With r2SCAN, we obtain for VMo2N4 [Pnnm] a unit cell volume (14 atoms) of 143.4 Å³.
With r²SCAN+rVV10, we obtain for MoS2TaTe2 [Pm, No. 6] a unit cell volume of 274.9 Å³ and a number of formula units Z of 2.
With PBEsol, we obtain for As6Ga4In3P [R3m, No. 160] a unit cell volume (hexagonal axes) of 1036 Å³ and a number of atoms in the cell of 42.
Calculations on Ga6TaV5 [P2/m, No. 10] with r2SCAN yield a volume of the conventional unit cell of 175.9 Å³, a number of atoms in the cell of 12 and a volume per atom of 14.66 Å³.
Calculations on ordered HgTe0.25Se0.25S0.5 [I-42m, No. 121] with r²SCAN+rVV10 yield a conventional cell volume of 457.4 Å³, a number of atoms in the cell of 16 and a volume per atom of 28.59 Å³.
With rigid-ion Morse (force field), we obtain for Ruddlesden-Popper O4Sr2Ti [I4/mmm, No. 139] a cell volume V (Z = 2) of 193.8 Å³ and a volume per atom of 13.84 Å³.
With PBE, we obtain for K2NbO6Ta [P4/mmm, No. 123] a volume of the unit cell of 130.2 Å³, a number of formula units Z of 1 and a volume per atom of 13.02 Å³.
Calculations on bcc Ag with GFN1-xTB (tight binding) yield a unit cell volume (2 atoms) of 38.10 Å³.
Calculations on Bi2Sb2Se3Te3 [Pm] with PBE+D4 yield a volume of the unit cell (10 atoms) of 303.0 Å³ and a volume per atom of 30.30 Å³.
With r2SCAN, we obtain for F6GePb [R-3, No. 148] a unit cell volume (hexagonal axes, Z = 3) of 355.0 Å³.
Calculations on BaGaLa [Pmmn, No. 59] with r²SCAN+rVV10 yield a unit cell volume of 474.5 Å³ and a number of formula units Z of 4.
Calculations on LiZr2N3 [Immm] with r2SCAN yield a conventional cell volume (Z = 2) of 140.5 Å³ and a volume per atom of 11.71 Å³.
Calculations on ordered Mg0.5Zn0.5GaAlTeSe3 [P2, No. 3] with r²SCAN+rVV10 yield a conventional cell volume of 364.3 Å³, a number of atoms in the cell of 14 and a volume per atom of 26.02 Å³.
Calculations on In4N5Y [I4/m, No. 87] with LDA yield a cell volume (20 atoms) of 254.4 Å³.
With PET-MAD-S 1.6 (machine-learned potential), we obtain for C3Si2Zr [P3m1, No. 156] a cell volume of 147.9 Å³ and a number of formula units Z of 2.
Calculations on LaAgCdAs2 [P3m1] with r2SCAN yield a volume of the unit cell (5 atoms) of 121.6 Å³ and a volume per atom of 24.32 Å³.